First-principles data

| compound | theory | remark | result |
|---|---|---|---|
| PbSnO3/BaZr0.75Ge0.25O3 on NdScO3(001) | a dielectric-dependent hybrid + spin-orbit coupling | this method failed a lab check: barrier for electrons | conduction band discontinuity ΔEc (positive if higher in the second layer) 1.62 eV |
| junction between β-Al1.25In0.25Ga0.5O3 and β-(Al0.25Ga0.75)2O3, strained to β-Al1.25In0.25Ga0.5O3 (−201) | a dielectric-dependent hybrid + spin-orbit coupling | - | conduction band discontinuity ΔEc (positive if higher in the second layer) -0.420 eV; calculated band gap Eg of the first layer 6.013 eV; calculated band gap Eg of the second layer 5.535 eV |
| junction between AgTaO3 and Ba0.5Sr0.5GeO3, strained to AgTa0.25Sb0.75O3 (001) | a dielectric-dependent hybrid + spin-orbit coupling | this method failed a lab check: barrier for electrons | conduction band discontinuity ΔEc (positive if higher in the second layer) -2.165 eV |
| junction between In0.25Al0.75As0.6875P0.3125 and Al0.9375Ga0.0625As0.8125P0.1875, strained to GaAs (001) | HSE06 + spin-orbit coupling | - | conduction band discontinuity ΔEc (positive if higher in the second layer) -0.081 eV; valence band discontinuity ΔEv (positive if higher in the first layer) 0.123 eV; calculated band gap Eg of the first layer 1.915 eV; calculated band gap Eg of the second layer 1.956 eV |
| β-Ga2O3/β-AlGaO3 on β-Ga2O3(010) | a dielectric-dependent hybrid + spin-orbit coupling | - | conduction band discontinuity ΔEc (positive if higher in the second layer) 1.058 eV; calculated band gap Eg of the first layer 5.041 eV; calculated band gap Eg of the second layer 6.116 eV |
| junction between GaAsSb (Sb fraction 0.8125) and InP, strained to GaAs0.1875Sb0.8125 (001) | HSE06 + spin-orbit coupling | - | conduction band discontinuity ΔEc (positive if higher in the second layer) -0.227 eV; valence band discontinuity ΔEv (positive if higher in the first layer) 0.805 eV; calculated band gap Eg of the first layer 0.549 eV; calculated band gap Eg of the second layer 1.127 eV |
| junction between β-Al0.75In0.25GaO3 and β-Ga2O3, strained to β-Al0.75In0.25GaO3 (010) | a dielectric-dependent hybrid + spin-orbit coupling | - | conduction band discontinuity ΔEc (positive if higher in the second layer) -0.518 eV; calculated band gap Eg of the first layer 5.548 eV; calculated band gap Eg of the second layer 5.050 eV |
| GaAs0.6875P0.3125/Hg0.5Zn0.375Mg0.125S on GaAs(110) | HSE06 + spin-orbit coupling | this method failed a lab check: barrier for electrons | conduction band discontinuity ΔEc (positive if higher in the second layer) -0.819 eV |
| Ba0.5Pb0.5TiO3/KNbO3 on KNbO3(001) | a dielectric-dependent hybrid + spin-orbit coupling | this method failed a lab check: barrier for electrons | conduction band discontinuity ΔEc (positive if higher in the second layer) -0.381 eV |
| junction between In0.1875Al0.125Ga0.6875As and InGaAs (In fraction 0.125), strained to In0.125Al0.875As (001) | HSE06 + spin-orbit coupling | - | conduction band discontinuity ΔEc (positive if higher in the second layer) -0.0983 eV; valence band discontinuity ΔEv (positive if higher in the first layer) -0.0619 eV; calculated band gap Eg of the first layer 1.18 eV; calculated band gap Eg of the second layer 1.02 eV |
| junction between YScO3 and K0.5Na0.5Ta0.25Nb0.75O3, strained to YScO3 (001) | a dielectric-dependent hybrid + spin-orbit coupling | this method failed a lab check: barrier for electrons | conduction band discontinuity ΔEc (positive if higher in the second layer) -3.482 eV |
| junction between GaAs and In0.3125Al0.6875As0.25P0.75, strained to GaAs (001) | HSE06 + spin-orbit coupling | - | conduction band discontinuity ΔEc (positive if higher in the second layer) 0.084 eV; valence band discontinuity ΔEv (positive if higher in the first layer) 0.669 eV; calculated band gap Eg of the first layer 1.304 eV; calculated band gap Eg of the second layer 2.057 eV |